First-principles data

According to r2SCAN, for the best-conducting or the mean polarisation, Ba2Tl3Sn [Cm] (remark: above a zero of ε1 at 0.51 eV that is too damped to count) has a lowest plasmon energy ħω_p (highest-conductivity or averaged polarization) of 9.35 eV.

According to PBEsol, for the best-conducting or the mean polarisation, La2Te [Pnma] (wavelength: 633, thickness: 10) (remark: above a zero of ε1 at 2.47 eV that is too damped to count) has a lowest plasmon energy ħω_p (highest-conductivity or averaged polarization) of 12.42 eV.

At the r2SCAN, for the best-conducting or the mean polarisation level, Mg13Ti5O12N6 [C2/m] shows a lowest plasmon energy ħω_p (highest-conductivity or averaged polarization) of 1.81 eV.